Simulation summary

According to r2SCAN, GeOY (P2_1/m) has a bulk modulus B_0 of 80 GPa.